Computed values

Within r2SCAN+rVV10, tetragonal MoO$_{2}$(100)/TlSbTe$_{2}$(11$\bar{2}$0) is found to have a shortest distance across of 2.72 Å and an interface dipole of 1.65 eV.
ErSb(100)/BaZrO$_{3}$(100) was studied in r2SCAN+rVV10, where its shortest distance across equals 2.35 Å and its interface dipole equals 3.72 eV.
Within r2SCAN+rVV10, Y$_{2}$C(10$\bar{1}$4)/hexagonal Si$_{3}$N$_{4}$(10$\bar{1}$0) is found to have a shortest distance across of 1.83 Å and an interface dipole of -2.35 eV.
Within r2SCAN+rVV10, PdTe$_{2}$(0001)/Bi$_{2}$Te$_{3}$(0001) is found to have a shortest distance across of 3.56 Å.
NiSb$_{2}$(101)/FeGa$_{3}$(001) was studied in r2SCAN+rVV10, where its shortest distance across equals 2.36 Å and its interface dipole equals 0.63 eV.
Co$_{2}$FeAl(111)/cubic C(111), fit 2 was studied in r2SCAN+rVV10, where its shortest distance across equals 1.87 Å.
Within r2SCAN+rVV10, Nb(110)/B$_{6}$As(01$\bar{1}$2) is found to have a shortest distance across of 2.26 Å and an interface dipole of 0.37 eV.
P63/mmc MoSe2(0001) on P63mc GaN(0001)A was studied in r2SCAN+rVV10, where its shortest distance across equals 1.79 Å.